Simulation summary

| formula | symmetry | theory | remark | magnetization M [Bohr magnetons per atom] |
|---|---|---|---|---|
| monoclinic AlCrGeSe₅ | C2/m, no. 12 | r²SCAN+rVV10 | the magnetic order is undecided | 0.00 |
| tetragonal La₁₂InSn₃ | P4/mmm, no. 123 | r2SCAN meta-GGA | - | 0.21 |